BaMg2Pd2Ga2 (R-3m, No. 166) by r²SCAN → interband ε2 (3 eV) 6.3, interband ε2 (5 eV) 4.6
HfGeS3 (Pnma, No. 62) by r²SCAN+rVV10 → energy of formation -1.2 eV/atom